Simulation summary

Crystal; Symmetry; Method; Result
tetragonal Cu2TiGe; P4/mmm, #123; GGA-PBEsol; "conventional cell volume (Z = 1) 53.35 Å³; volume per atom 13.34 Å³"
monoclinic SnHgCu2STe3; Cm, #8; r²SCAN; "volume of the unit cell (Z = 2) 445.9 Å³; volume per atom 27.87 Å³"
GeSiS2Se2; C2; PET-OMAD-S (machine-learned potential); cell volume V (12 atoms) 292.6 Å³
rhombohedral K3B6O10Br; R3m, #160; r²SCANh; "unit-cell volume (hexagonal axes) 780.6 Å³; number of formula units Z 3; volume per atom 13.01 Å³"
rhombohedral Sc2O3 (scandium oxide); R-3c, #167; GGA-PBEsol; "volume of the unit cell (hexagonal axes) 347.2 Å³; number of formula units Z 6"
orthorhombic CaCs2ICl3; Cmcm, #63; r²SCAN+rVV10; "unit cell volume 1049 Å³; number of atoms in the cell 28"
monoclinic Lu2CaPo4; P2/m, #10; r²SCAN+rVV10; unit cell volume (7 atoms) 246.3 Å³
rock-salt indium monoselenide; Fm-3m, #225; r²SCAN+rVV10; cell volume V (Z = 4) 198.1 Å³
cubic Tl18ZnNa14K6; Pm-3, #200; r²SCAN; "volume of the conventional unit cell 1183 Å³; number of atoms in the cell 39; volume per atom 30.33 Å³"
triclinic Cu2Te2Se; P-1, #2; r²SCAN; unit cell volume (10 atoms) 243.8 Å³
CaCu3O4; Pm-3n; r²SCAN+U; "unit cell volume 171.5 Å³; number of atoms in the cell 16; volume per atom 10.72 Å³"
rhombohedral CuNi5Se6; R-3, #148; GGA-PBE; "cell volume V (hexagonal axes, 36 atoms) 568.4 Å³; volume per atom 15.79 Å³"
KLi3TiSe4; R3m; r²SCAN+rVV10; conventional cell volume (hexagonal axes, Z = 3) 716.6 Å³
tetragonal AgPdLu2; P4/mmm, #123; HSE; "conventional cell volume 86.57 Å³; number of atoms in the cell 4"
hexagonal Zr4SiC2S; P-6m2, #187; rSCAN; cell volume V (Z = 1) 126.1 Å³
Tl2HgSn3Cl8; R3m; r²SCAN+rVV10; "unit cell volume (hexagonal axes, 42 atoms) 1456 Å³; volume per atom 34.66 Å³"
cubic Sc2FeS4; Fd-3m, #227; r²SCAN; "volume of the unit cell (Z = 8) 1158 Å³; volume per atom 20.67 Å³"
Ca2CdSe3; C2/c; r²SCAN+rVV10; "cell volume 595.0 Å³; number of atoms in the cell 24"
K2SnH2S3; P1; r²SCAN+rVV10; volume of the unit cell (8 atoms) 187.7 Å³
Pd5AlGe; P4/mmm; r²SCAN; "unit cell volume 106.9 Å³; number of atoms in the cell 7"
orthorhombic BiLaO2Te; Fmm2, #42; GGA-PBEsol; volume of the unit cell (Z = 4) 412.7 Å³
rhombohedral Sr4Se3S; R-3m, #166; r²SCAN; unit cell volume (hexagonal axes, 24 atoms) 720.5 Å³
CdHgZnTe3; Imm2; LDA; "cell volume V (12 atoms) 377.9 Å³; volume per atom 31.49 Å³"
In8N4P2SbAs; Cm; PET-OMat-S (machine-learned potential); unit cell volume (32 atoms) 708.5 Å³